First-principles data

1. InSiO<sub>3</sub> (No. 162), sulfur-for-oxygen substitution: HSE06 transition level above valence band (+2/0) 1.50 eV, transition level below conduction band (+2/0) 2.85 eV
2. UCa<sub>2</sub>SrS<sub>6</sub> (No. 146): r2SCAN+rVV10 energy of formation -1.94 eV/atom
3. rock-salt VC: rVV10 density of states within about 0.2 eV of the Fermi level 0.593 states/eV per atom, mean Fermi velocity 4.491 10⁵ m/s
4. NaVNH<sub>3</sub>O<sub>3</sub> (No. 173): r²SCAN electron density of states mass 30 m_e, effective density of conduction states at 300 K 4.2e+21 per cm³, distance to the next conduction band 0.00 eV, hole mass 7.0 m_e, hole density of states mass 6.3 m_e, effective density of valence states at 300 K 4e+20 per cm³
5. Rh2UO6 (P42/mnm): r²SCAN nearest neighbours (Rh–O) 2.01 Å, nearest neighbours (U–O) 2.08 Å
6. Ir<sub>4</sub>RuMn (No. 47): r²SCAN largest spin moment within a sphere 3.39 μB
7. Hg<sub>2</sub>Ba<sub>5</sub>Sb<sub>4</sub>O<sub>2</sub> (No. 12): r2SCAN+rVV10 nearest neighbours (Ba–O) 2.55 Å, nearest neighbours (Hg–Sb) 2.80 Å
8. SnGeAs<sub>2</sub> (No. 122): PBEsol density of states within about 0.2 eV of the Fermi level 0.305 states/eV per atom
9. Ga<sub>16</sub>Co<sub>3</sub>Er<sub>4</sub> (No. 123): r²SCAN electrons per atom (filled shells, Ga 4p) 2.1, band centre from the Fermi level (filled shells, Ga 4p) -3.64 eV
10. Sn<sub>2</sub>InPd<sub>7</sub> (No. 139): r²SCAN states at the Fermi level per eV per atom of its element (Pd 4d) 0.20, states at the Fermi level per eV per atom of its element (In 5s) 0.087, states at the Fermi level per eV per atom of its element (In 5p) 0.37, states at the Fermi level per eV per atom of its element (Sn 5s) 0.077, states at the Fermi level per eV per atom of its element (Sn 5p) 0.49
11. Ti<sub>2</sub>OSe<sub>2</sub> (No. 139): HSE06+D3 calculated band gap 0.81 eV
12. ZnHgS<sub>2</sub> (No. 160): HSE06 calculated least direct gap 1.39 eV, calculated band gap with spin-orbit coupling 1.38 eV, calculated least direct gap with spin-orbit coupling 1.38 eV
13. GaLiBr<sub>4</sub> (No. 14): r2SCAN+rVV10 mean Bader basin volume (Li) 4.0 Å³, mean Bader basin volume (Ga) 12.6 Å³, mean Bader basin volume (Br) 37.7 Å³
14. orthorhombic MnCaO<sub>3</sub>: r2SCAN+U shear modulus 114 GPa, Young's modulus 287 GPa
15. Sn<sub>3</sub>Y<sub>8</sub>AsTe<sub>4</sub> (No. 166): r2SCAN+rVV10 mean Bader charge (Y) 1.71 e, mean Bader charge (Sn) -1.98 e, mean Bader charge (As) -1.93 e, mean Bader charge (Te) -1.44 e
16. NaTiO<sub>5</sub>As (No. 14), at 300 kelvin: r²SCAN cubic forces at classical thermal displacements percent of harmonic 16, four phonon percent of heat carrying phonons scattering 16, tunnelling percent of conductivity 26